Computed values

Calculations on Cmcm Y3Ge4(001) on R-3m KErTe2(0001) with r2SCAN+rVV10 with HSE06 band edges (remark: this method failed a lab check: a barrier's change between two metals on one substrate; 4f levels left out) yield an electron barrier of 1.84 eV and a hole barrier of -0.19 eV.